{"compound": "AlCu₂GaS₄", "space_group": "P1, no. 1", "method": "MACE-MPA-0 (machine-learned potential)", "unit cell volume [Å³]": 305.6, "number of atoms in the cell": 16}
{"compound": "GaIn₃Se₄", "space_group": "Pm, no. 6", "method": "rev-vdW-DF2", "cell volume [Å³]": 228.3, "number of atoms in the cell": 8, "volume per atom [Å³]": 28.53}